Simulation summary

Compound & Symmetry & Case & Method & Linear specific heat coefficient γ [mJ/(mol K²)] \\
\hline
V₄NiGa & Cmmm & (010)-oriented surface, 6.2 Å thin film & PBEsol+DMFT & 30.126 \\